DFT results

When Li<sub>3</sub>O<sub>2</sub> [R-3m] is calculated with DFT-PBEsol, the electronic density of states near the Fermi level (within about 0.2 eV) is 0.781 states/eV per atom, the C<sub>11</sub> is 95.73 GPa, the C<sub>12</sub> is 83.17 GPa, the C<sub>13</sub> is -2.93 GPa, the C<sub>33</sub> is 4.36 GPa and the C<sub>44</sub> is -4.22 GPa.
We ran PET-OMat-S (machine-learned potential) on BaZn<sub>4</sub>Si<sub>3</sub> [P4/mmm] and found that its frequency of the lowest Γ-point optical mode (negative values denote imaginary frequencies) is 65.29 1/cm.
We ran r2SCAN+U on spinel CdMn<sub>2</sub>O<sub>4</sub> and found that its mean atomic volume is 12.0 Å³/atom.
We ran r2SCAN with HSE06 band edges on O substituting for P in CaIn<sub>2</sub>P<sub>2</sub> [P6<sub>3</sub>/mmc] and found that its zero-phonon line for hole capture in charge state -2 is 0.77 eV, its E<sub>rel</sub> (h⁺ capture at q = -2) is 0.29 eV, its mean phonon energy ħω for hole capture at q = -2 is 25 meV, its lower bound on the HR factor for hole capture at charge -2 is 11.7, its classical hole capture barrier from the configuration coordinate diagram (initial charge -2) is 0.20 eV and its PL band maximum ħω_max for radiative capture of a VBM hole in charge state -2 is 0.48 eV.
We ran r2SCAN+U on LaMo<sub>2</sub>O<sub>6</sub> [P2<sub>1</sub>] and found that its splitting between the top valence band and the next same-spin band is 0.03 eV.
We ran DFT-r2SCAN on Y6Ni2Rh [Immm] and found that its mean net atomic charge of Y from Bader analysis is 1.10 e, its mean net atomic charge of Ni from Bader analysis is -1.87 e and its mean net atomic charge of Rh from Bader analysis is -2.85 e.
When TeO<sub>2</sub> [Fdd2] is calculated with DFT-r2SCAN (remark: signs depend on the cell's orientation), the SHG coefficient d<sub>33</sub> is 5.42 pm/V, the SHG coefficient d<sub>32</sub> is 4.01 pm/V and the SHG coefficient d<sub>31</sub> is 0.83 pm/V.
We ran DFT-r2SCAN on Na<sub>3</sub>PrTm<sub>2</sub>S<sub>6</sub> [C2/m] (remark: 4f levels left out) and found that its computed band-gap energy is 2.66 eV.
When Co substituting for Hf in Cu<sub>2</sub>HfTe<sub>2</sub>S [C2/m] (under the most favorable growth conditions for the defect) is calculated with r2SCAN with HSE06 band edges (remark: further charges may be stable), the E<sub>form</sub> at the VBM (q = -1) is 1.43 eV, the E<sub>form</sub> at the VBM (q = -2) is 1.88 eV and the E<sub>form</sub> at the VBM (q = -3) is 3.05 eV.
We ran DFT-r2SCAN on Ru<sub>2</sub>O<sub>2</sub>F<sub>3</sub> [C2/c] and found that its C<sub>11</sub> is 277 GPa, its C<sub>12</sub> is 85.0 GPa, its C<sub>13</sub> is 66.5 GPa, its C<sub>22</sub> is 198 GPa, its C<sub>23</sub> is 103 GPa and its C<sub>33</sub> is 171 GPa.
We ran DFT-PBEsol on CaB<sub>2</sub>GeO<sub>6</sub> [R-3] and found that its computed minimum direct band gap is 4.884 eV.
We ran r2SCAN+rVV10 shifted to the HSE06 gap on CsRb<sub>2</sub>Ag<sub>3</sub>Sb<sub>2</sub> [R-3m] and found that its ordinary refractive index at 589 nm is 3.55 and its RI at 589 nm (along c) is 3.65.
We ran DFT-r2SCAN on Hf<sub>4</sub>AlC<sub>2</sub>Te [P-6m2] and found that its mean atomic volume is 17.1 Å³/atom.
We ran r2SCAN with HSE06 band edges on C substituting for N in BaSi<sub>7</sub>N<sub>10</sub> [Pc] (crystallographic site 2a located at 0.46, 0.46, 0.15) (remark: further charges may be stable) and found that its 0–0 transition energy for electron capture starting from charge state 0 is 3.21 eV, its relaxation energy for electron capture in charge state 0 is 0.87 eV, its average vibrational quantum for electron capture by a centre of charge 0 is 95 meV, its S (Huang–Rhys, lower bound) for e⁻ capture at q = 0 is 9.2, its classical energy barrier to non-radiative electron capture by the defect in charge state 0 is 1.55 eV and its luminescence peak if a centre of charge 0 captures an electron radiatively is 2.33 eV.
When CuGaSeS [I2<sub>1</sub>2<sub>1</sub>2<sub>1</sub>] is calculated with DFT-r2SCAN, the powder SHG coefficient is 27.4 pm/V, the d<sub>max</sub> for E(2ω) ∥ E(ω) is 37.5 pm/V and the nonlinear optical Miller delta δ<sub>M</sub> is 0.069 pm/V.
When CaBi<sub>3</sub>S<sub>6</sub> [P2<sub>1</sub>/m] is calculated with r2SCAN+rVV10 (remark: metallic, and in good metals electrons carry most of the heat), the ratio of bulk to shear moduli (K/G) is 2.77, the P-wave velocity V<sub>P</sub> is 3.40 km s⁻¹, the shear wave velocity is 1.68 km s⁻¹, the mean acoustic wave velocity is 1.88 km s⁻¹, the T<sub>Debye</sub> is 191 K and the κ<sub>ph</sub>,min is 0.44 W/m·K.
We ran DFT-r2SCAN on MgPd2CuGa2 [P-3m1] and found that its Im ε<sub>inter</sub> at ħω = 0.5 eV is 39, its Im ε<sub>inter</sub> at ħω = 0.75 eV is 24, its Im ε<sub>inter</sub> at ħω = 1 eV is 8.4, its Im ε<sub>inter</sub> at ħω = 1.25 eV is 4.1, its Im ε<sub>inter</sub> at ħω = 1.5 eV is 2.8 and its Im ε<sub>inter</sub> at ħω = 2 eV is 7.0.
We ran r2SCAN+U on Bi2NiRuO8 [#65] and found that its density-of-states mass of conduction electrons is 1.9 m_0, its N<sub>C</sub> (300 K) is 6.6e+19 per cm³, its CB1–CB2 separation within the CBM spin channel is 0.28 eV, its hole mass is 1.2 m_0, its valence-band density-of-states effective mass is 2.5 m_0 and its effective density of states in the valence band at 300 K is 9.8e+19 per cm³.
When p-type conduction in In<sub>2</sub>Te<sub>2</sub>S [Imm2] is calculated with HSE06 with spin–orbit coupling, the (S²σ/τ)_max at T = 300 K subject to abs(S) ≥ 100 μV/K is 4.0 ×10¹⁰ W/(m K² s) and the (S²σ/τ)_max at T = 600 K subject to abs(S) ≥ 100 μV/K is 26 ×10¹⁰ W/(m K² s).
We ran DFT (LDA) on GaAlNP(110) [Pmc2<sub>1</sub>] (film thickness 15.2 Å) (remark: doubtful: it includes the strain energy of another functional's geometry) and found that its surface energy γ is 0.85 J/m².
When KTl2YCl6 [P21/c] is calculated with r2SCAN+rVV10, the energy above the ground-state hull is 24 meV per atom, the crystal binding energy relative to isolated atoms is 3.84 eV/atom, the theoretical density is 4.10 g/cm³ and the formation energy per atom including spin-orbit coupling is -2.015 eV/atom.
When MgPd<sub>2</sub>Al [P4/mmm] is calculated with DFT-r2SCAN, the shortest Mg–Pd distance is 2.68 Å and the shortest Pd–Al distance is 2.68 Å.
We ran DFT-r2SCAN on HfTaCP [R3m] and found that its rigidity modulus is 154 GPa and its Young's modulus E is 375 GPa.
We ran DFT-r2SCAN on AgCu2TaS4 [P-42m] (at 300 K) and found that its κ<sub>L</sub> is 3.3 W/m·K, its lattice thermal conductivity κ<sub>pure</sub> of isotopically pure material is 3.3 W/m·K, its phonon thermal conductivity for a grain size of 100 nm is 1.7 W/m·K, its lattice thermal diffusivity is 2.0 mm²/s, its volumetric specific heat at constant volume is 1.64 MJ/(m³ K) and its anharmonic phonon linewidth as a percentage of phonon frequency (weighted by heat capacity) is 3.1.